Zn<sub>3</sub>La (Pmmn, #59) / DFT-r2SCAN / hyperbolic bandwidth 0.00 eV / mean imaginary part of the interband dielectric function from 800 to 2500 nm 39
RhNiMg<sub>4</sub>La<sub>2</sub> (Amm2, #38) / DFT-r2SCAN / hyperbolic bandwidth 0.00 eV / mean imaginary part of the interband dielectric function from 800 to 2500 nm 32
BiPdSr (I4<sub>1</sub>md, #109) / r2SCAN+rVV10 / hyperbolic bandwidth 0.22 eV / mean imaginary part of the interband dielectric function from 800 to 2500 nm 17
AlGaLa<sub>2</sub> (P4/mmm, #123) / DFT-r2SCAN / hyperbolic bandwidth 0.00 eV / mean imaginary part of the interband dielectric function from 800 to 2500 nm 37
Al<sub>2</sub>GaZn<sub>9</sub> (P4/mmm, #123) / DFT-r2SCAN / hyperbolic bandwidth 0.00 eV / mean imaginary part of the interband dielectric function from 800 to 2500 nm 26
TiCuS<sub>3</sub> (Pnma, #62) / DFT-r2SCAN / hyperbolic bandwidth 0.00 eV / mean imaginary part of the interband dielectric function from 800 to 2500 nm 7.6
Ga<sub>5</sub>InLa<sub>6</sub> (Immm, #71) / DFT-r2SCAN / hyperbolic bandwidth 0.00 eV / mean imaginary part of the interband dielectric function from 800 to 2500 nm 39
Pd<sub>4</sub>RuY<sub>5</sub> (P4/mmm, #123) / DFT-r2SCAN / hyperbolic bandwidth 0.00 eV / mean imaginary part of the interband dielectric function from 800 to 2500 nm 26
Sc<sub>4</sub>TeSe<sub>2</sub> (Cmcm, #63) / DFT-r2SCAN / hyperbolic bandwidth 0.00 eV / mean imaginary part of the interband dielectric function from 800 to 2500 nm 32
Al<sub>11</sub>RuY (C2/m, #12) / DFT-r2SCAN / hyperbolic bandwidth 0.00 eV / mean imaginary part of the interband dielectric function from 800 to 2500 nm 73
Ba2CaZn (P4/mmm) / DFT-r2SCAN / hyperbolic bandwidth 0.00 eV / mean imaginary part of the interband dielectric function from 800 to 2500 nm 27
In<sub>2</sub>Mg<sub>7</sub>Ba<sub>3</sub> (P2/m, #10) / DFT-r2SCAN / hyperbolic bandwidth 0.00 eV / mean imaginary part of the interband dielectric function from 800 to 2500 nm 32
SnGaIn (Fmmm, #69) / DFT-r2SCAN / hyperbolic bandwidth 0.00 eV / mean imaginary part of the interband dielectric function from 800 to 2500 nm 93
In<sub>2</sub>Cu<sub>5</sub>Ni (P4/mmm, #123) / DFT-r2SCAN / hyperbolic bandwidth 0.00 eV / mean imaginary part of the interband dielectric function from 800 to 2500 nm 13
InAg<sub>2</sub>Ba<sub>2</sub> (C2/m, #12) / DFT-r2SCAN / hyperbolic bandwidth 0.00 eV / mean imaginary part of the interband dielectric function from 800 to 2500 nm 32
Rh<sub>2</sub>Ca<sub>3</sub> (R-3, #148) / DFT-r2SCAN / hyperbolic bandwidth 0.00 eV / mean imaginary part of the interband dielectric function from 800 to 2500 nm 29